Formula, Symmetry, Case, Method, Result
CsFeO2, C2/c, -, r2SCAN+U, bulk modulus B 28 GPa
Y3Co2Pd, "P4/mmm, no. 123", -, r2SCAN meta-GGA, interband ε2 at 0.5 eV 12; interband ε2 at 0.75 eV 12; interband ε2 at 1 eV 13; interband ε2 at 1.25 eV 15; interband ε2 at 1.5 eV 22; interband ε2 at 2 eV 17
HAlSeO5, "C2/c, no. 15", -, r2SCAN meta-GGA, electron band mass 0.56 m_e
HfAu2Zn, "P4/mmm, no. 123", -, r2SCAN meta-GGA, orbital-resolved DOS at EF for Hf 5d (eV⁻¹ per Hf atom) 0.91; orbital-resolved DOS at EF for Au 5d (eV⁻¹ per Au atom) 0.098; orbital-resolved DOS at EF for Zn 3d (eV⁻¹ per Zn atom) 0.006
AgAl3As2Se2, "P-4m2, no. 115", "antisite Se on the As sublattice, in the growth that favours it most", r2SCAN with HSE06 band edges, formation energy for EF in the middle of the band gap 0.64 eV
EuGdSe2, "R-3m, no. 166", -, r2SCAN+rVV10, magnetic polarization J 0.020 T; spin polarization of the density of states at the Fermi level -11 %
CsSrAlSe3, "Cmcm, no. 63", -, r2SCAN+SOC, spin splitting of the valence band 0.00 meV; valence-band spin-splitting strength αv 0.00 eV Å; conduction-electron spin splitting 0.00 meV; spin-splitting coefficient αCB 0.00 eV Å
NaFeO6Cl, P312, -, HSE06 hybrid DFT, softest optical mode frequency at q = 0 (negative if unstable) 147.0 1/cm
FeZr2, I4/mcm, -, HISS, electronic density of states near the Fermi level (within about 0.4 eV) 0.664 states/eV per atom
Tl2Cu2SnS4, "Ibam, no. 72", -, phonons at Γ and the response to a field (r2SCAN), effective polar phonon frequency in energy units 11 meV
Nb3SeI3Br4, "P3m1, no. 156", -, r2SCAN+rVV10, E_coh per atom 4.00 eV atom⁻¹; mass density 5.64 g/cm³; heat of formation with spin-orbit effects included -0.963 eV atom⁻¹
Zr2InN, P63/mmc, "(10-11) surface, ending in In over Zr", r2SCAN meta-GGA, electron work function 3.68 eV